{"formula": "Fe5Al6", "sg": "Immm", "xc": "r²SCAN", "conventional cell volume (Z = 2) [Å³]": 291.3}
{"formula": "Li3RuO4", "sg": "P2/c", "xc": "r²SCAN", "conventional cell volume [Å³]": 141.9, "number of atoms in the cell": 16}
{"formula": "2H-NbS2", "sg": "P63/mmc", "xc": "GFN1-xTB (tight binding)", "remark": "doubtful: it relaxed to a cell whose proportions differ from the given one's by over 8%", "conventional cell volume (6 atoms) [Å³]": 93.54}
{"formula": "AlTe", "sg": "Fm-3m", "xc": "PET-OMat-S (machine-learned potential)", "conventional cell volume [Å³]": 201.1, "number of formula units Z": 4, "volume per atom [Å³]": 25.13}
{"formula": "Zr7Ag", "sg": "Fm-3m", "xc": "r²SCAN", "conventional cell volume [Å³]": 716.8, "number of atoms in the cell": 32, "volume per atom [Å³]": 22.40}
{"formula": "La3CoGa3Si2", "sg": "P-62m", "xc": "r²SCAN", "conventional cell volume (9 atoms) [Å³]": 194.7}
{"formula": "CdMgSSe", "sg": "Pmm2", "xc": "PBE", "conventional cell volume [Å³]": 105.5, "number of atoms in the cell": 4}
{"formula": "HfZr3Ti3Tl", "sg": "P3m1", "xc": "PET-OMAD-S (machine-learned potential)", "conventional cell volume [Å³]": 319.4, "number of formula units Z": 2}
{"formula": "Cd2ZnSe2Te", "sg": "P1", "xc": "PBEsol", "conventional cell volume (12 atoms) [Å³]": 335.7}
{"formula": "MnNiP", "sg": "Pnma", "xc": "MACE-MPA-0 (machine-learned potential)", "conventional cell volume (Z = 4) [Å³]": 136.9}
{"formula": "TiWCN", "sg": "R3m", "xc": "PBEsol", "conventional cell volume (hexagonal axes) [Å³]": 118.6, "number of atoms in the cell": 12}
{"formula": "K3Fe2Co4As6", "sg": "C2/m", "xc": "r²SCAN", "conventional cell volume [Å³]": 610.8, "number of atoms in the cell": 30}
{"formula": "Li4Pu3ZrS8", "sg": "R-3m", "xc": "r²SCAN", "conventional cell volume (hexagonal axes, 48 atoms) [Å³]": 989.3, "volume per atom [Å³]": 20.61}
{"formula": "BiNb2O7", "sg": "P2_1/c", "xc": "r2SCAN+rVV10", "conventional cell volume [Å³]": 1073, "number of formula units Z": 8}
{"formula": "simple cubic As", "xc": "r²SCAN", "conventional cell volume [Å³]": 19.84, "number of atoms in the cell": 1}
{"formula": "CrS2", "sg": "R-3m", "xc": "LDA", "remark": "doubtful", "conventional cell volume (hexagonal axes, 9 atoms) [Å³]": 147.4, "volume per atom [Å³]": 16.38}